First-principles data

Compound  Symmetry  Theory  Cell volume V [Å³]  Number of atoms in the cell
Zr3Si5C8  P3m1  GGA-PBEsol  199.1  16
TiSnS4  Imma  GGA-PBE  537.8  24